Simulation summary

intermetallic VAuAl (P63/mmc) was studied in PBEsol (remark: not the ground state), where its total spin moment per formula unit equals 1.39 μB.

Within r²SCAN, Y2CoNi4Ge3 (P-4m2) (remark: doubtful; another spin order may be lower) is found to have a total spin moment per formula unit of 2.43 μB.

Mn3TiP4O16 (Pm) was studied in r²SCAN, where its total spin moment per formula unit equals 13.01 μB.

MnRb2HCl6 (I4/mmm) was studied in r2SCAN+U+rVV10, where its total spin moment per formula unit equals 0.00 μB.

Within r²SCAN, the beryllium cobalt sulfide BeCo2S4 (Fd-3m) is found to have a total spin moment per formula unit of 0.00 μB.

Within r²SCAN, MgTa2N4 (P2/c) is found to have a total spin moment per formula unit of 0.00 μB.

Within r²SCAN, intermetallic Li2MnNi4Ga3 (R-3m) is found to have a total spin moment per formula unit of 4.96 μB.

ZnCdSi2P4 (I-4) was studied in r²SCAN, where its total spin moment per formula unit equals 0.00 μB.

Within r²SCAN, Hf16N15 (Im-3m) is found to have a total spin moment per formula unit of 0.00 μB.

the calcium cobalt silicide CaCo2Si3 (Cmcm) was studied in r²SCAN, where its total spin moment per formula unit equals 0.00 μB.

FeCo2Pd (P2/m) was studied in optB86b-vdW (remark: another spin order may be lower), where its total spin moment per formula unit equals 6.41 μB.

the titanium vanadium oxide Ti3VO8 (Immm) was studied in r²SCAN (remark: another spin order may be lower), where its total spin moment per formula unit equals 1.00 μB.

Within HSEsol, the hafnium tungsten oxide HfW2O8 (C2/c) is found to have a total spin moment per formula unit of 0.00 μB.

Within GAM, CuS2O7 (P-1) (remark: other calculations of this phase find no net moment) is found to have a total spin moment per formula unit of 1.0 μB.

the gadolinium bismuth oxide Gd3Bi2O8 (Cm) was studied in r2SCAN+rVV10 (remark: the magnetic order is undecided), where its total spin moment per formula unit equals 0.00 μB.

Within HSE06+D3, LaV2Al20 (Fd-3m) is found to have a total spin moment per formula unit of 0.00 μB.

Within r²SCAN, intermetallic Li2Pd2Sn (R-3m) is found to have a total spin moment per formula unit of 0.00 μB.

Within PBE, Fe7Co4Ni3 (P4/mmm) (remark: another spin order may be lower) is found to have a total spin moment per formula unit of 27.7 μB.

Cu5In2Ga3S10 (I-4) was studied in r²SCAN, where its total spin moment per formula unit equals 0.00 μB.

Within r²SCAN, LaPa7O19 (P-6c2) is found to have a total spin moment per formula unit of 0.00 μB.

Pt2O3F2 (C2/c) was studied in r²SCAN, where its total spin moment per formula unit equals 0.00 μB.

intermetallic La2Ir (P-3m1) was studied in r²SCAN, where its total spin moment per formula unit equals 0.00 μB.

the hafnium vanadium nitride Hf2VN3 (P2/m) was studied in HSE06 (remark: another spin order may be lower), where its total spin moment per formula unit equals 2.35 μB.

intermetallic Sm2Rh3Ga9 (Cmcm) was studied in r²SCAN (remark: 4f moments left out), where its total spin moment per formula unit equals 0.00 μB.

Within r²SCAN, intermetallic Ca2PtCu (Amm2) is found to have a total spin moment per formula unit of 0.00 μB.

Within r2SCAN0, CsBe2F5 (P4132) is found to have a total spin moment per formula unit of 0.00 μB.

Within r²SCAN, Ag3PO4 (Pmn21) is found to have a total spin moment per formula unit of 0.00 μB.

the calcium magnesium vanadium oxide CaMgV4O10 (Amm2) was studied in r2SCAN+rVV10 (remark: another spin order may be lower), where its total spin moment per formula unit equals 4.0 μB.

Within r²SCAN, Nd28C2O41 (P3) (remark: 4f moments left out) is found to have a total spin moment per formula unit of 0.00 μB.

Within r2SCAN+rVV10, PbSn9O20 (P2/c) is found to have a total spin moment per formula unit of 0.00 μB.

Within PBEsol, the magnesium cadmium copper oxide MgCd2Cu2O5 (Cm) (remark: not the ground state) is found to have a total spin moment per formula unit of 1.78 μB.

the erbium aluminum oxide ErAlO3 (R-3c) was studied in TASK (remark: another spin order may be lower), where its total spin moment per formula unit equals 3.0 μB.